First-principles data

When Si on As's site in ZnAs2 in P43212 (site 8b at 0.17 0.69 0.45, in the growth that favours it most) is calculated with r2SCAN with HSE06 band edges, the E_f(q = +1, EF = E_VBM) is 1.74 eV, the E_f(q = 0, EF = E_VBM) is 1.48 eV and the E_f(q = -1, EF = E_VBM) is 1.91 eV. We ran r²SCAN on Yb2O2Se in P-3m1 and found that its Pugh's ductility index (B/G) is 1.91, its longitudinal wave speed cL is 4.47 km/s, its sound velocity vT (shear mode) is 2.48 km/s, its Debye velocity is 2.77 km/s, its Debye characteristic temperature is 323 K and its theoretical minimum κL is 0.81 W m-1 K-1.